When FePaSi2O8 (I-4m2) is calculated with r²SCAN+U, the net moment is 0.00 μB per formula unit.
When YMnH8 (Fm-3m) is calculated with DFT-PBEsol, the total magnetic moment is 0.16 μB per formula unit.
We ran DFT-PBEsol on VMo2S3Se3 (P3m1) (remark: doubtful; another spin order may be lower) and found that its total spin moment is 0.61 μB/formula unit.
We ran DFT-HSE06 on T-TaYO4 (I41/a) and found that its magnetic moment per formula unit is 0.00 μB.
When ZnAuPdMn (I-4m2) is calculated with DFT-r2SCAN, the total magnetic moment per formula unit is 4.37 μB.
When Mn6VMg6 (C222) is calculated with DFT-PBE (remark: another spin order may be lower), the magnetic moment is 2.70 μB/formula unit.
When OsAgBa2O6 (I4/m) is calculated with DFT-r2SCAN, the net moment is 0.00 μB per formula unit.
We ran DFT-r2SCAN on TaHf2MnN5 (P1) and found that its magnetic moment is 0.00 μB per formula unit.
When Lu(SeO3)F (P21/c) is calculated with r²SCAN+rVV10, the net moment is 0.00 μB/formula unit.
We ran r²SCAN+rVV10 on SnGa4S7 (Pc) and found that its magnetic moment is 0.00 μB/formula unit.
When Mo2Fe2Ac3O13 (I4/mmm) is calculated with r²SCAN+U, the net moment is 1.0 μB/formula unit.
When Nb2NiO6 (Pbcn) is calculated with r²SCAN+D4, the magnetic moment is 2.00 μB per formula unit.
When ThAlCN (Cmcm) is calculated with r²SCAN+rVV10, the total spin moment per formula unit is 0.00 μB.
When GaGe2AsTe6 (R3) is calculated with r²SCAN+rVV10, the total magnetic moment per formula unit is 0.00 μB.
When Sc3NaCl8 (R-3m) is calculated with r²SCAN+rVV10, the total spin moment is 0.00 μB per formula unit.
When FeTaSe3 (P21/m) is calculated with HSE12 (remark: not the ground state), the total spin moment is 2.97 μB/formula unit.
When Sn2Pd2Ir2Hf4SbAs (R3m) is calculated with DFT-r2SCAN, the magnetic moment is 0.00 μB per formula unit.
We ran optB88-vdW on Au2V (Cmcm) (remark: in its own antiferromagnetic order) and found that its total spin moment is 0.00 μB per formula unit.
When LiP2VSe6 (C2) is calculated with DFT (LDA), the total magnetic moment per formula unit is 2.0 μB.
We ran r²SCAN+D4 on Cu3BaO4 (Cmmm) (remark: other calculations of this phase find no net moment) and found that its net magnetic moment per formula unit is 1.00 μB.
We ran r²SCAN+rVV10 on ZnK2Br4 (P21/m) and found that its total magnetic moment is 0.00 μB/formula unit.
When BaFe(PO4)F2 (P21/c) is calculated with r²SCAN+U, the net moment is 0.00 μB per formula unit.
When MgZn2As2O8 (P21/c) is calculated with DFT-HSE06, the magnetic moment is 0.00 μB per formula unit.
We ran DFT-r2SCAN on Ti2SbP (P63/mmc) and found that its magnetic moment per formula unit is 0.00 μB.
When Ge4SiO4Te2S4 (I-4) is calculated with r²SCANh, the total spin moment per formula unit is 0.00 μB.
When MnPd3 (R-3m) is calculated with DFT-PBEsol (remark: another spin order may be lower), the magnetic moment is 4.39 μB/formula unit.
When HfMgLuLaO6 (P21) is calculated with DFT-r2SCAN, the total spin moment per formula unit is 0.00 μB.
When Mo3C2 (Fddd) is calculated with DFT-r2SCAN, the magnetic moment per formula unit is 0.00 μB.
We ran DFT-r2SCAN on MnFe2Ni (Pmmm) (remark: another spin order may be lower) and found that its net moment is 9.76 μB per formula unit.
We ran DFT-r2SCAN on BiC2O4F (C2/m) and found that its net moment per formula unit is 0.00 μB.
We ran DFT-r2SCAN on FeV4Ge3 (I4/mcm) and found that its magnetic moment per formula unit is 2.87 μB.
We ran rev-vdW-DF2 on Mn2Ge2Se3Te (Pm) (remark: another spin order may be lower) and found that its magnetic moment per formula unit is 9.55 μB.